Calculated properties

Task: estimate the DFT (r2SCAN) result for K2Li2ZrSe4 (space group C222).
Answer: unit cell volume (Z = 2) 494.6 Å³

Task: estimate the TM result for orthorhombic Al3Au2IrTi2Hf (space group Amm2).
Answer: cell volume V (18 atoms) 299.7 Å³ and volume per atom 16.65 Å³

Task: estimate the PET-OMAD-S (machine-learned potential) result for orthorhombic Ga2AlN3 (space group Cmc21).
Answer: unit cell volume (24 atoms) 265.8 Å³ and volume per atom 11.07 Å³

Q: What does DFT (r2SCAN) give for monoclinic Pd2RhNi (space group Cm)?
A: The cell volume V is 110.2 Å³, the number of formula units Z is 2 and the volume per atom is 13.78 Å³.

Q: What does hybrid DFT (HSE06) give for monoclinic NiCo3W3NbGe4 (space group Pm)?
A: The volume of the unit cell (Z = 1) is 159.6 Å³.

Q: What does PBE+D3(BJ) give for monoclinic TiBr2Cl2 (space group P2)?
A: The unit-cell volume is 272.2 Å³ and the number of formula units Z is 2.

Task: estimate the DFT (r2SCAN) result for monoclinic Ga3CuO5 (space group P21/m).
Answer: unit cell volume 762.5 Å³, number of atoms in the cell 72 and volume per atom 10.59 Å³

Task: estimate the DFT-LDA result for chalcopyrite ZnSnAs2 (space group I-42d).
Answer: unit-cell volume (Z = 4) 398.5 Å³

Q: What does DFT (r2SCAN) give for cubic SnMg6O8 (space group Fm-3m)?
A: The unit cell volume (Z = 4) is 622.2 Å³ and the volume per atom is 10.37 Å³.

Task: estimate the DFT-LDA result for cubic AlWTaTi (space group F-43m).
Answer: volume of the unit cell (Z = 4) 250.8 Å³

Task: estimate the mBEEF result for orthorhombic FeRhCaAsP (space group Imm2).
Answer: unit cell volume 166.6 Å³ and number of atoms in the cell 10

Q: What does DFT (r2SCAN) give for cubic Ir3MnC (space group Pm-3m)?
A: The unit-cell volume is 67.00 Å³, the number of formula units Z is 1 and the volume per atom is 13.40 Å³.

Task: estimate the EAM (force field) result for tetragonal Pt3Co3Fe2 (space group P-4m2).
Answer: cell volume V 98.91 Å³ and number of atoms in the cell 8

Q: What does DFT (r2SCAN) give for AgCuS (space group Cmcm)?
A: The cell volume V is 220.0 Å³ and the number of formula units Z is 4.

Task: estimate the DFT-LDA result for LiAuMoSe4 (space group I-4).
Answer: volume of the conventional unit cell (Z = 2) 341.8 Å³ and volume per atom 24.41 Å³

Q: What does HSEsol give for RhNi2Sn (space group P4/mmm)?
A: The volume of the conventional unit cell is 52.97 Å³ and the number of formula units Z is 1.

Task: estimate the MACE-MPA-0 (machine-learned potential) result for cubic PdNi7 (space group Fm-3m).
Answer: unit cell volume (Z = 4) 370.0 Å³

Task: estimate the DFT (PBE) result for hexagonal Al3BC (space group P63/mmc).
Answer: unit cell volume 122.7 Å³ and number of formula units Z 2

Task: estimate the DFT (PBEsol) result for tetragonal Au5YLa4 (space group P4/mmm).
Answer: unit cell volume (10 atoms) 249.8 Å³

Q: What does DFT (r2SCAN) give for YScNi (space group Pnma)?
A: The volume of the unit cell is 252.6 Å³ and the number of formula units Z is 4.

Task: estimate the DFT (r2SCAN) result for hexagonal InAs3O9 (space group P-6c2).
Answer: unit cell volume (Z = 2) 445.9 Å³

Q: What does DFT (r2SCAN) give for rhombohedral MoY6O12 (space group R-3)?
A: The unit cell volume (hexagonal axes) is 767.9 Å³ and the number of formula units Z is 3.

Q: What does DFT (r2SCAN) give for rhombohedral Lu5SbTe4 (space group R-3m)?
A: The unit cell volume (hexagonal axes, Z = 3) is 823.2 Å³.

Task: estimate the DFT (PBE) result for NaCuH2Te2 (space group Pccm).
Answer: volume of the conventional unit cell 304.3 Å³ and number of formula units Z 2